Crystal & Symmetry & Method & Heat capacity C$_{v}$ at 50 K [J/(mol K)] & Heat capacity C$_{v}$ at 100 K [J/(mol K)] & Heat capacity C$_{v}$ at 200 K [J/(mol K)] & Heat capacity C$_{v}$ at 298 K [J/(mol K)] & Heat capacity C$_{v}$ at 600 K [J/(mol K)] & Heat capacity C$_{v}$ at 1000 K [J/(mol K)] \\
\hline
CoCrO$_{12}$V$_{4}$ & P1 & r2SCAN+U & 52 & 140 & 261 & 328 & 407 & 432 \\
Bi2MgTiO6 & P1 & DFT (r2SCAN) & 44 & 90 & 159 & 196 & 233 & 243 \\
Ag$_{2}$La & Imma & DFT (r2SCAN) & 45.0 & 64.5 & 72.0 & 73.5 & 74.4 & 74.7 \\
VCoB3 & Cmcm & DFT (r2SCAN) & 3.0 & 19.0 & 54.5 & 78.5 & 109.0 & 118.5 \\
iridium trifluoride (IrF3) & R-3c & DFT (r2SCAN) & 14.4 & 35.6 & 64.4 & 79.2 & 93.6 & 97.6 \\
LaRuGe3 & I4mm & DFT (r2SCAN) & 42.5 & 85.0 & 111.5 & 118.5 & 123.0 & 124.0 \\
Ba$_{2}$LaO$_{6}$Sb & R-3 & DFT (r2SCAN) & 58 & 115 & 178 & 208 & 237 & 245 \\
Cl$_{5}$GdNa$_{2}$ & Pnma & DFT (r2SCAN) & 80.0 & 144.0 & 181.6 & 191.2 & 197.6 & 198.4 \\